{"formula": "MoRuGe", "sg": "#187", "xc": "r2SCAN", "volume [A^3/atom]": 14.5}
{"formula": "RuPN", "sg": "#31", "case": "ordered variant in Pmn21", "xc": "PBEsol+DMFT", "largest persistent d-electron local moment in the paramagnet [Bohr magnetons]": 0.000, "instantaneous d-shell moment (maximum over sites) [Bohr magnetons]": 1.431}